{"compound": "O1-nickel(IV) oxide", "space_group": "P-3m1", "system": "+0.8% [1-100] uniaxial strain", "method": "HSE06+D3", "unit-cell edge length a [angstrom]": 2.776, "mass density [g/cm^3]": 4.950, "average nearest-neighbor distance [angstrom]": 1.847, "minimum first-shell distance around Ni [angstrom]": 1.847, "longest Ni bond length in the first coordination shell [angstrom]": 1.852, "average transverse strain [%]": -0.115}
{"compound": "tetragonal IrFeLaSi2", "space_group": "I-4m2", "method": "r2SCAN meta-GGA", "calculated Eg (with SOC) [eV]": 0.00}
{"compound": "K2NaIrO6", "space_group": "Fm-3m", "method": "r2SCAN meta-GGA", "hull distance [meV atom⁻¹]": 74, "atomisation energy per atom [eV per atom]": 3.82, "mass density [g/cm^3]": 4.56, "spin-orbit-corrected formation energy per atom [eV per atom]": -1.126}
{"compound": "orthorhombic In4PtRhSr2", "space_group": "Amm2", "method": "r2SCAN meta-GGA", "NN Rh–In separation [angstrom]": 2.77, "NN Pt–In separation [angstrom]": 2.80, "NN Sr–Rh separation [angstrom]": 3.02, "NN Sr–Pt separation [angstrom]": 3.06}
{"compound": "orthorhombic RaTe2O6", "space_group": "Cmcm", "method": "r2SCAN shifted to the HSE06 gap", "refractive index in the long-wavelength limit": 2.00, "electronic contribution to the dielectric constant": 4.02, "589 nm refractive index": 2.05, "long-wavelength Δn": 0.101, "optical anisotropy Δn (589 nm)": 0.117, "Abbe number Vd": 27}
{"compound": "amorphous 87ZrO2-13Nb2O5 (mol%)", "method": "r2SCAN+rVV10", "remark": "a learned potential made the glass; this method failed its lab check; its conductivities tend to be low", "vibrational thermal conductivity at 600 K in the Allen–Feldman model [W/m-K]": 1.18}
{"compound": "crystalline Ta3NbC4–a-HfO2 interface", "method": "r2SCAN with HSE06 band edges", "remark": "a learned potential made the glass; doubtful", "p-type SBH [eV]": 3.886}
{"compound": "cubic ordered Sn0.5Si0.5F3", "space_group": "Fm-3m", "method": "r2SCAN meta-GGA", "tin 5s occupation number per atom": 1.9, "centre of gravity of the occupied Sn 5s states with respect to the top of the valence band [eV]": -2.23, "tin 5p occupation number per atom": 0.6, "centre of gravity of the occupied Sn 5p states with respect to the top of the valence band [eV]": -4.95, "silicon 3p occupation number per atom": 0.6, "centre of gravity of the occupied Si 3p states with respect to the top of the valence band [eV]": -5.69}
{"compound": "Mn2Sb3O5I3", "space_group": "P-1", "method": "r2SCAN+U+rVV10", "effective mass of electrons at an angle of 6° to the normal of the (100) plane [m_e]": 0.57, "conduction-band effective mass at 22° to the b direction [m_e]": 1.5, "conduction-band effective mass at 19° from [011] [m_e]": 3.3}
{"compound": "monoclinic ZnBF5", "space_group": "C2/c", "method": "r2SCAN meta-GGA", "average volume per atom [Å³ per atom]": 11.9}
{"compound": "VNi3Si2", "space_group": "P-6m2", "method": "PBEsol+DMFT", "highest long-lived on-site d-electron moment in the paramagnetic (PM) phase [μ_B]": 0.542, "max. instantaneous d moment [μ_B]": 1.907, "mass enhancement factor": 1.421}
{"compound": "tetragonal CuIrMg4", "space_group": "I422", "system": "Pb-on-Mg substitution, 1 of 32 replaced", "method": "DFT (PBEsol)", "ΔE_sub [eV]": 0.47}